Formula, Space group, Theory, Result
tetragonal Zn2Au2La, I4/mmm, DFT (r2SCAN), cell volume V 208.6 Å³; number of formula units Z 2
rock-salt SnTe, Fm-3m, r2SCAN+rVV10, cell volume V 253.6 Å³; number of atoms in the cell 8
CaLaIrPt, Amm2, MACE-MPA-0 (machine-learned potential), cell volume V 191.4 Å³; number of formula units Z 2; volume per atom 23.93 Å³
zinc-blende ZnO, -, PBEsol+D3, cell volume V 93.53 Å³; number of atoms in the cell 8
CsO, Immm, BLYP, cell volume V 232.6 Å³; number of atoms in the cell 8; volume per atom 29.07 Å³
δ′-NbN, -, SevenNet-l3i5 (machine-learned potential), cell volume V 43.82 Å³; number of formula units Z 2
orthorhombic V3ZrTm2Ge6, Immm, DFT (PBE), cell volume V (48 atoms) 848.2 Å³
orthorhombic IrNiLiO4, Imma, r2SCAN+U, cell volume V (28 atoms) 302.7 Å³
cubic InCs3Cl6, F-43m, DFT (r2SCAN), cell volume V (Z = 8) 2934 Å³; volume per atom 36.67 Å³
orthorhombic Ti2ZrBa3O9, Pmm2, DFT (r2SCAN), cell volume V 205.2 Å³; number of formula units Z 1; volume per atom 13.68 Å³
hexagonal CrB2, P63/mmc, DFT (PBE), cell volume V 48.78 Å³; number of formula units Z 2
hexagonal Na2O2, P-62m, r2SCAN+rVV10, cell volume V 143.5 Å³; number of formula units Z 3; volume per atom 11.96 Å³